| crystal | symmetry | theory | energy offset between the first and second valence bands [eV] |
|---|---|---|---|
| Sr3IO6 | R-3 | r²SCAN | 1.58 |
| trigonal Sb4SiTe7 | #164 | r²SCAN+rVV10 | 0.21 |
| tetragonal RbLi2Cd2F7 | #139 | r²SCAN | 0.00 |
| monoclinic Rb3Pr2SmO6 | #12 | r²SCAN | 0.00 |
| orthorhombic K2SnF4 | #43 | r²SCAN | 1.56 |
| tetragonal CsKCaCl4 | #107 | r²SCAN+rVV10 | 0.00 |
| monoclinic C4H17B11 | #11 | r²SCAN+rVV10 | 0.14 |
| monoclinic IrAsTe | #14 | r²SCAN | 0.77 |
| monoclinic NaLiTlBr3 | #11 | r²SCAN+rVV10 | 0.00 |
| CsRb3O2 | Pn-3m | r²SCAN+rVV10 | 0.00 |
| monoclinic CsRb2BAs2 | #15 | r²SCAN+rVV10 | 0.04 |
| orthorhombic CaYCuTeSe2 | #63 | r²SCAN+rVV10 | 0.09 |
| K10O3Br4 | I4/mmm | r²SCAN+rVV10 | 0.00 |
| Tl3CeCl7 | Cm | r²SCAN+rVV10 | 0.00 |
| cubic zinc monoxide | #223 | r²SCAN | 0.00 |
| Li3PS4 | Pmn21 | r²SCAN | 0.18 |
| orthorhombic Cs2CaCuBr5 | #36 | r²SCAN+rVV10 | 0.00 |
| monoclinic Bi2CuSbO6 | #14 | r²SCAN | 0.00 |
| triclinic C6H12N5NaO5 | #2 | r²SCAN+rVV10 | 0.25 |
| monoclinic NaHS3 | #4 | r²SCAN | 0.05 |
| hexagonal Bi(BF4)3 | #176 | r²SCAN | 0.00 |
| rhombohedral Na2PbGeBr6 | #146 | r²SCAN+rVV10 | 1.11 |
| orthorhombic BaSi2 | Pnma | r²SCAN | 0.07 |
| orthorhombic RbGeB3O7 | #33 | r²SCAN | 0.00 |
| triclinic C17H15BrN2O3 | #2 | r²SCAN+rVV10 | 0.01 |
| monoclinic CaSn(AsO4)2 | #12 | r²SCAN | 0.40 |
| C4H32Ca3O26P2 | P-1 | r²SCAN+rVV10 | 0.01 |
| trigonal TlGaMo2O8 | #164 | r²SCAN | 0.00 |
| orthorhombic ordered Cs0.5Rb0.5Au | #38 | r²SCAN | 2.39 |
| MgCdS2 | Pmn21 | r²SCAN | 0.02 |
| huntite-type PrGa3(BO3)4 | - | r²SCAN | 0.34 |
| C12H32Cl2MgN4O6 | P-1 | r²SCAN+rVV10 | 0.02 |